{"compound": "C11H11N3O2", "space_group": "Cc, #9", "method": "r2SCAN+rVV10 shifted to the HSE06 gap", "direct absorption onset at α = 1 μm⁻¹ [eV]": 4.07, "computed absorption onset energy minus bandgap [eV]": 0.11, "direct absorption onset at α = 10 μm⁻¹ [eV]": 4.07, "α_direct at λ = 589 nm [per μm]": 0.00, "ideal solar cell efficiency for a 0.5 μm thick absorber with direct absorption only [%]": 0.0}
{"compound": "Na3Pm2HoSe6", "space_group": "C2/m", "method": "r2SCAN+rVV10 shifted to the HSE06 gap", "remark": "4f levels left out", "direct absorption onset at α = 1 μm⁻¹ [eV]": 3.40, "computed absorption onset energy minus bandgap [eV]": 0.85, "direct absorption onset at α = 10 μm⁻¹ [eV]": 3.48, "α_direct at λ = 589 nm [per μm]": 0.00, "ideal solar cell efficiency for a 0.5 μm thick absorber with direct absorption only [%]": 1.4}
{"compound": "Mg2(PO4)(OH)·3H2O", "space_group": "P21/c", "method": "r2SCAN shifted to the HSE06 gap", "direct absorption onset at α = 1 μm⁻¹ [eV]": 7.60, "computed absorption onset energy minus bandgap [eV]": 0.56, "direct absorption onset at α = 10 μm⁻¹ [eV]": 8.61, "α_direct at λ = 589 nm [per μm]": 0.00, "ideal solar cell efficiency for a 0.5 μm thick absorber with direct absorption only [%]": 0.0}
{"compound": "La7Ta3W4O30", "space_group": "P-1", "method": "r2SCAN shifted to the HSE06 gap", "direct absorption onset at α = 1 μm⁻¹ [eV]": 4.96, "computed absorption onset energy minus bandgap [eV]": 0.04, "direct absorption onset at α = 10 μm⁻¹ [eV]": 5.34, "α_direct at λ = 589 nm [per μm]": 0.00, "ideal solar cell efficiency for a 0.5 μm thick absorber with direct absorption only [%]": 0.0}
{"compound": "NaBaNdSi3O9", "space_group": "P2_12_12_1, #19", "method": "r2SCAN shifted to the HSE06 gap", "remark": "4f levels left out", "direct absorption onset at α = 1 μm⁻¹ [eV]": 7.20, "computed absorption onset energy minus bandgap [eV]": 0.57, "direct absorption onset at α = 10 μm⁻¹ [eV]": 7.80, "α_direct at λ = 589 nm [per μm]": 0.00, "ideal solar cell efficiency for a 0.5 μm thick absorber with direct absorption only [%]": 0.0}
{"compound": "K2ZrW3O12", "space_group": "R-3m", "method": "r2SCAN shifted to the HSE06 gap", "direct absorption onset at α = 1 μm⁻¹ [eV]": 4.20, "computed absorption onset energy minus bandgap [eV]": 0.17, "direct absorption onset at α = 10 μm⁻¹ [eV]": 4.65, "α_direct at λ = 589 nm [per μm]": 0.00, "ideal solar cell efficiency for a 0.5 μm thick absorber with direct absorption only [%]": 0.0}
{"compound": "rhombohedral CoZrF6", "method": "r2SCAN+U shifted to the HSE06 gap", "direct absorption onset at α = 1 μm⁻¹ [eV]": 6.01, "computed absorption onset energy minus bandgap [eV]": 0.90, "direct absorption onset at α = 10 μm⁻¹ [eV]": 6.23, "α_direct at λ = 589 nm [per μm]": 0.00, "ideal solar cell efficiency for a 0.5 μm thick absorber with direct absorption only [%]": 0.0}
{"compound": "Rb3Y2ScO6", "space_group": "C2/m, #12", "method": "r2SCAN shifted to the HSE06 gap", "direct absorption onset at α = 1 μm⁻¹ [eV]": 5.29, "computed absorption onset energy minus bandgap [eV]": 0.24, "direct absorption onset at α = 10 μm⁻¹ [eV]": 5.68, "α_direct at λ = 589 nm [per μm]": 0.00, "ideal solar cell efficiency for a 0.5 μm thick absorber with direct absorption only [%]": 0.0}
{"compound": "S", "space_group": "P3121", "method": "r2SCAN+rVV10 shifted to the HSE06 gap", "direct absorption onset at α = 1 μm⁻¹ [eV]": 3.28, "computed absorption onset energy minus bandgap [eV]": 0.34, "α_direct at λ = 589 nm [per μm]": 0.00, "ideal solar cell efficiency for a 0.5 μm thick absorber with direct absorption only [%]": 2.1}
{"compound": "NaPaBr6", "space_group": "C2/m, #12", "method": "r2SCAN+rVV10 shifted to the HSE06 gap", "direct absorption onset at α = 1 μm⁻¹ [eV]": 3.68, "computed absorption onset energy minus bandgap [eV]": 0.25, "direct absorption onset at α = 10 μm⁻¹ [eV]": 3.75, "α_direct at λ = 589 nm [per μm]": 0.00, "ideal solar cell efficiency for a 0.5 μm thick absorber with direct absorption only [%]": 0.9}
{"compound": "CoMnWO6", "space_group": "P-31c, #163", "method": "r2SCAN+U shifted to the HSE06 gap", "direct absorption onset at α = 1 μm⁻¹ [eV]": 2.93, "computed absorption onset energy minus bandgap [eV]": 0.15, "direct absorption onset at α = 10 μm⁻¹ [eV]": 3.13, "α_direct at λ = 589 nm [per μm]": 0.00, "ideal solar cell efficiency for a 0.5 μm thick absorber with direct absorption only [%]": 5.0}
{"compound": "Li2CaPbBr6", "space_group": "R3, #146", "method": "r2SCAN+rVV10 shifted to the HSE06 gap", "direct absorption onset at α = 1 μm⁻¹ [eV]": 4.62, "computed absorption onset energy minus bandgap [eV]": 0.12, "direct absorption onset at α = 10 μm⁻¹ [eV]": 4.86, "α_direct at λ = 589 nm [per μm]": 0.00, "ideal solar cell efficiency for a 0.5 μm thick absorber with direct absorption only [%]": 0.0}
{"compound": "TlSeO3", "space_group": "P2_1/c, #14", "method": "r2SCAN shifted to the HSE06 gap", "direct absorption onset at α = 1 μm⁻¹ [eV]": 3.09, "computed absorption onset energy minus bandgap [eV]": 0.28, "direct absorption onset at α = 10 μm⁻¹ [eV]": 3.25, "α_direct at λ = 589 nm [per μm]": 0.00, "ideal solar cell efficiency for a 0.5 μm thick absorber with direct absorption only [%]": 3.2}
{"compound": "BaCaNiF6", "space_group": "P-31c, #163", "method": "r2SCAN+U shifted to the HSE06 gap", "direct absorption onset at α = 1 μm⁻¹ [eV]": 8.10, "computed absorption onset energy minus bandgap [eV]": 1.50, "direct absorption onset at α = 10 μm⁻¹ [eV]": 8.29, "α_direct at λ = 589 nm [per μm]": 0.00, "ideal solar cell efficiency for a 0.5 μm thick absorber with direct absorption only [%]": 0.0}
{"compound": "C4H10O", "space_group": "P1, #1", "method": "r2SCAN+rVV10 shifted to the HSE06 gap", "direct absorption onset at α = 1 μm⁻¹ [eV]": 7.70, "computed absorption onset energy minus bandgap [eV]": 0.02, "direct absorption onset at α = 10 μm⁻¹ [eV]": 8.84, "α_direct at λ = 589 nm [per μm]": 0.00, "ideal solar cell efficiency for a 0.5 μm thick absorber with direct absorption only [%]": 0.0}
{"compound": "Lu2GeO5", "space_group": "P21/c", "method": "r2SCAN shifted to the HSE06 gap", "direct absorption onset at α = 1 μm⁻¹ [eV]": 5.54, "computed absorption onset energy minus bandgap [eV]": 0.07, "direct absorption onset at α = 10 μm⁻¹ [eV]": 6.61, "α_direct at λ = 589 nm [per μm]": 0.00, "ideal solar cell efficiency for a 0.5 μm thick absorber with direct absorption only [%]": 0.0}
{"compound": "CsTlZnF6", "space_group": "Imma, #74", "method": "r2SCAN shifted to the HSE06 gap", "direct absorption onset at α = 1 μm⁻¹ [eV]": 4.44, "computed absorption onset energy minus bandgap [eV]": 0.76, "direct absorption onset at α = 10 μm⁻¹ [eV]": 5.38, "α_direct at λ = 589 nm [per μm]": 0.00, "ideal solar cell efficiency for a 0.5 μm thick absorber with direct absorption only [%]": 0.0}
{"compound": "GaVF6", "space_group": "R-3", "method": "r2SCAN+U shifted to the HSE06 gap", "direct absorption onset at α = 1 μm⁻¹ [eV]": 3.81, "computed absorption onset energy minus bandgap [eV]": 0.07, "direct absorption onset at α = 10 μm⁻¹ [eV]": 7.17, "α_direct at λ = 589 nm [per μm]": 0.00, "ideal solar cell efficiency for a 0.5 μm thick absorber with direct absorption only [%]": 0.1}
{"compound": "Li6Y(BO3)3", "space_group": "P21/c", "method": "r2SCAN shifted to the HSE06 gap", "direct absorption onset at α = 1 μm⁻¹ [eV]": 7.33, "computed absorption onset energy minus bandgap [eV]": 0.74, "direct absorption onset at α = 10 μm⁻¹ [eV]": 8.09, "α_direct at λ = 589 nm [per μm]": 0.00, "ideal solar cell efficiency for a 0.5 μm thick absorber with direct absorption only [%]": 0.0}
{"compound": "C12H14N2O6S", "space_group": "C2/c", "method": "r2SCAN+rVV10 shifted to the HSE06 gap", "direct absorption onset at α = 1 μm⁻¹ [eV]": 4.96, "computed absorption onset energy minus bandgap [eV]": 0.05, "direct absorption onset at α = 10 μm⁻¹ [eV]": 4.98, "α_direct at λ = 589 nm [per μm]": 0.00, "ideal solar cell efficiency for a 0.5 μm thick absorber with direct absorption only [%]": 0.0}
{"compound": "C16H9ClF3N3O2", "space_group": "Pc, #7", "method": "r2SCAN+rVV10 shifted to the HSE06 gap", "direct absorption onset at α = 1 μm⁻¹ [eV]": 4.01, "computed absorption onset energy minus bandgap [eV]": 0.02, "direct absorption onset at α = 10 μm⁻¹ [eV]": 4.31, "α_direct at λ = 589 nm [per μm]": 0.00, "ideal solar cell efficiency for a 0.5 μm thick absorber with direct absorption only [%]": 0.0}
{"compound": "Rb3TlO3", "space_group": "P2_1/c, #14", "method": "r2SCAN shifted to the HSE06 gap", "direct absorption onset at α = 1 μm⁻¹ [eV]": 2.94, "computed absorption onset energy minus bandgap [eV]": 0.09, "direct absorption onset at α = 10 μm⁻¹ [eV]": 3.38, "α_direct at λ = 589 nm [per μm]": 0.00, "ideal solar cell efficiency for a 0.5 μm thick absorber with direct absorption only [%]": 5.4}
{"compound": "Cs2VF6", "space_group": "Immm, #71", "method": "r2SCAN+U shifted to the HSE06 gap", "direct absorption onset at α = 1 μm⁻¹ [eV]": 6.27, "computed absorption onset energy minus bandgap [eV]": 2.95, "direct absorption onset at α = 10 μm⁻¹ [eV]": 6.52, "α_direct at λ = 589 nm [per μm]": 0.00, "ideal solar cell efficiency for a 0.5 μm thick absorber with direct absorption only [%]": 0.2}
{"compound": "C14H12F12I2N2", "space_group": "P-1, #2", "method": "r2SCAN+rVV10 shifted to the HSE06 gap", "direct absorption onset at α = 1 μm⁻¹ [eV]": 5.15, "computed absorption onset energy minus bandgap [eV]": 0.03, "direct absorption onset at α = 10 μm⁻¹ [eV]": 6.39, "α_direct at λ = 589 nm [per μm]": 0.00, "ideal solar cell efficiency for a 0.5 μm thick absorber with direct absorption only [%]": 0.0}
{"compound": "K2U2MoO10", "space_group": "P21/c", "method": "r2SCAN shifted to the HSE06 gap", "direct absorption onset at α = 1 μm⁻¹ [eV]": 3.84, "computed absorption onset energy minus bandgap [eV]": 0.11, "direct absorption onset at α = 10 μm⁻¹ [eV]": 4.14, "α_direct at λ = 589 nm [per μm]": 0.00, "ideal solar cell efficiency for a 0.5 μm thick absorber with direct absorption only [%]": 0.2}
{"compound": "Cs2Mn3Br8", "space_group": "C2/m", "method": "r2SCAN+U+rVV10 shifted to the HSE06 gap", "direct absorption onset at α = 1 μm⁻¹ [eV]": 4.97, "computed absorption onset energy minus bandgap [eV]": 0.63, "direct absorption onset at α = 10 μm⁻¹ [eV]": 5.53, "α_direct at λ = 589 nm [per μm]": 0.00, "ideal solar cell efficiency for a 0.5 μm thick absorber with direct absorption only [%]": 0.0}
{"compound": "Y2Si4CN6", "space_group": "P21/c", "method": "r2SCAN shifted to the HSE06 gap", "direct absorption onset at α = 1 μm⁻¹ [eV]": 4.63, "computed absorption onset energy minus bandgap [eV]": 0.28, "direct absorption onset at α = 10 μm⁻¹ [eV]": 4.98, "α_direct at λ = 589 nm [per μm]": 0.00, "ideal solar cell efficiency for a 0.5 μm thick absorber with direct absorption only [%]": 0.0}
{"compound": "LiInSiF6", "space_group": "P312, #149", "method": "r2SCAN shifted to the HSE06 gap", "direct absorption onset at α = 1 μm⁻¹ [eV]": 5.07, "computed absorption onset energy minus bandgap [eV]": 0.20, "direct absorption onset at α = 10 μm⁻¹ [eV]": 5.09, "α_direct at λ = 589 nm [per μm]": 0.00, "ideal solar cell efficiency for a 0.5 μm thick absorber with direct absorption only [%]": 0.0}
{"compound": "BaPr2PdO5", "space_group": "P4/mbm, #127", "method": "r2SCAN shifted to the HSE06 gap", "remark": "4f levels left out", "direct absorption onset at α = 1 μm⁻¹ [eV]": 4.21, "computed absorption onset energy minus bandgap [eV]": 0.09, "direct absorption onset at α = 10 μm⁻¹ [eV]": 4.41, "α_direct at λ = 589 nm [per μm]": 0.00, "ideal solar cell efficiency for a 0.5 μm thick absorber with direct absorption only [%]": 0.0}
{"compound": "Cu3(TeO3)2F2", "space_group": "C2/m, #12", "method": "r2SCAN+rVV10 shifted to the HSE06 gap", "direct absorption onset at α = 1 μm⁻¹ [eV]": 3.21, "computed absorption onset energy minus bandgap [eV]": 0.07, "direct absorption onset at α = 10 μm⁻¹ [eV]": 3.33, "α_direct at λ = 589 nm [per μm]": 0.00, "ideal solar cell efficiency for a 0.5 μm thick absorber with direct absorption only [%]": 2.6}
{"compound": "PbLa2Cl8", "space_group": "C2/m", "method": "r2SCAN+rVV10 shifted to the HSE06 gap", "direct absorption onset at α = 1 μm⁻¹ [eV]": 4.90, "computed absorption onset energy minus bandgap [eV]": 0.34, "direct absorption onset at α = 10 μm⁻¹ [eV]": 5.13, "α_direct at λ = 589 nm [per μm]": 0.00, "ideal solar cell efficiency for a 0.5 μm thick absorber with direct absorption only [%]": 0.0}
{"compound": "CsSnMoF6", "space_group": "Imma, #74", "method": "r2SCAN+U shifted to the HSE06 gap", "direct absorption onset at α = 1 μm⁻¹ [eV]": 3.94, "computed absorption onset energy minus bandgap [eV]": 0.55, "direct absorption onset at α = 10 μm⁻¹ [eV]": 4.46, "α_direct at λ = 589 nm [per μm]": 0.00, "ideal solar cell efficiency for a 0.5 μm thick absorber with direct absorption only [%]": 0.3}